r2SCAN meta-GGA predicts that Rh2Si (Pnma) has a superconducting transition temperature for μ* = 0.10 of 2.0 K and a superconducting transition temperature for μ* = 0.16 of 0.57 K. PBEsol + SOC predicts that Ta4NiP (P4/mcc) has a superconducting transition temperature for μ* = 0.10 of 3.0 K and a superconducting transition temperature for μ* = 0.16 of 1.1 K. PBEsol + SOC predicts that Ca2PdPt2 (Immm) has a superconducting transition temperature for μ* = 0.10 of 0.00 K and a superconducting transition temperature for μ* = 0.16 of 0.00 K. r2SCAN meta-GGA gives Ca2Cu2Ga (Immm) a superconducting transition temperature for μ* = 0.10 of 0.11 K and a superconducting transition temperature for μ* = 0.16 of 0.00 K. r2SCAN meta-GGA predicts that NiAs-type titanium arsenide has a superconducting transition temperature for μ* = 0.10 of 0.25 K and a superconducting transition temperature for μ* = 0.16 of 0.00 K. r2SCAN meta-GGA predicts that MgRhB (P6222) has a superconducting transition temperature for μ* = 0.10 of 4.1 K and a superconducting transition temperature for μ* = 0.16 of 1.7 K. r2SCAN meta-GGA gives Y3Pd4 (R-3) a superconducting transition temperature for μ* = 0.10 of 0.00 K and a superconducting transition temperature for μ* = 0.16 of 0.00 K. r2SCAN meta-GGA gives BaNi2P2 (I4/mmm) a superconducting transition temperature for μ* = 0.10 of 4.8 K and a superconducting transition temperature for μ* = 0.16 of 2.3 K. r2SCAN meta-GGA gives FeSi-type PtAl a superconducting transition temperature for μ* = 0.10 of 0.00 K and a superconducting transition temperature for μ* = 0.16 of 0.00 K. r2SCAN meta-GGA predicts that HfRh4Zn2In (P4/mmm) has a superconducting transition temperature for μ* = 0.10 of 0.00 K and a superconducting transition temperature for μ* = 0.16 of 0.00 K. r2SCAN meta-GGA predicts that YMgPd (P-62m) has a superconducting transition temperature for μ* = 0.10 of 3.6 K and a superconducting transition temperature for μ* = 0.16 of 1.8 K. r2SCAN meta-GGA gives CrB-type ZrAl (Cmcm) a superconducting transition temperature for μ* = 0.10 of 1.2 K and a superconducting transition temperature for μ* = 0.16 of 0.24 K. r2SCAN meta-GGA gives CaZn4 (I4/mmm) a superconducting transition temperature for μ* = 0.10 of 2.0 K and a superconducting transition temperature for μ* = 0.16 of 0.78 K. r2SCAN meta-GGA predicts that Ca2Zn6Ge3 (P-62m) has a superconducting transition temperature for μ* = 0.10 of 0.85 K and a superconducting transition temperature for μ* = 0.16 of 0.17 K. PBEsol + SOC predicts that Y3Ir2In3 (P-62m) has a superconducting transition temperature for μ* = 0.10 of 1.9 K and a superconducting transition temperature for μ* = 0.16 of 0.72 K. PBEsol + SOC gives Ta2Te (P4/nmm) a superconducting transition temperature for μ* = 0.10 of 3.5 K and a superconducting transition temperature for μ* = 0.16 of 1.6 K. r2SCAN meta-GGA predicts that La2PdCuGe4 (Amm2) has a superconducting transition temperature for μ* = 0.10 of 1.2 K and a superconducting transition temperature for μ* = 0.16 of 0.29 K. r2SCAN meta-GGA predicts that Ca2Pt2Cd (Immm) has a superconducting transition temperature for μ* = 0.10 of 0.00 K and a superconducting transition temperature for μ* = 0.16 of 0.00 K. PBEsol + SOC gives thorium monosilicide (ThSi) (Pnma) a superconducting transition temperature for μ* = 0.10 of 1.0 K and a superconducting transition temperature for μ* = 0.16 of 0.20 K. r2SCAN meta-GGA predicts that WRu3 (P-6m2) has a superconducting transition temperature for μ* = 0.10 of 10 K and a superconducting transition temperature for μ* = 0.16 of 6.1 K. r2SCAN meta-GGA predicts that TiCuSi (Pnma) has a superconducting transition temperature for μ* = 0.10 of 0.00 K and a superconducting transition temperature for μ* = 0.16 of 0.00 K. r2SCAN meta-GGA predicts that Ca5Cu2Ga (I4/mcm) has a superconducting transition temperature for μ* = 0.10 of 0.00 K and a superconducting transition temperature for μ* = 0.16 of 0.00 K.